DFT results

| compound | space group | theory | remark | result |
|---|---|---|---|---|
| HgAgNaSiSeTe3 | P1 | PET-OMat-S (machine-learned potential) | - | unit-cell volume (Z = 1) 262.3 Å³; volume per atom 32.78 Å³ |
| 1T-SnSe2 | P-3m1 | vdW-DF3-opt2 | - | volume of the unit cell (Z = 1) 78.36 Å³ |
| YGa | Cmcm | r2SCAN0 | - | volume of the conventional unit cell 191.6 Å³; number of formula units Z 4 |
| GaScY | P4/nmm | HSE06 hybrid DFT | - | unit cell volume 145.6 Å³; number of atoms in the cell 6 |
| NiBaC2 | P4/mmm | r2SCAN meta-GGA | - | volume of the unit cell 84.84 Å³; number of atoms in the cell 4 |
| pre-perovskite PbTiO3 | I4/m | SevenNet-l3i5 (machine-learned potential) | - | cell volume V (40 atoms) 614.7 Å³ |
| NbC | F-43m | DFT-LDA | - | unit cell volume (Z = 4) 109.7 Å³; volume per atom 13.71 Å³ |
| CoSr2O3 | Immm | rigid-ion Morse (force field) | doubtful: it relaxed to a cell whose proportions differ from the given one's by over 8% | unit-cell volume 181.4 Å³; number of formula units Z 2 |
| SnGeSi8 | P1 | PET-OMAD-S (machine-learned potential) | - | unit-cell volume (10 atoms) 214.2 Å³ |
| YCaNaF6 | P3 | DFT (PBEsol) | - | unit cell volume 108.4 Å³; number of atoms in the cell 9 |
| BiGeS4 | C2/c | r2SCAN+rVV10 | - | unit cell volume (48 atoms) 1138 Å³; volume per atom 23.70 Å³ |
| NaCl-type yttrium monophosphide | - | MACE-MPA-0 (machine-learned potential) | - | unit cell volume 182.2 Å³; number of formula units Z 4 |